Compound  Symmetry  Method  Result
Cd₄ZnSe₄Te  C2, #5  Stillinger-Weber (force field)  cell volume V 554.9 Å³; number of formula units Z 2; volume per atom 27.75 Å³
PbSi5C6  C222  LDA  cell volume 267.0 Å³; number of formula units Z 2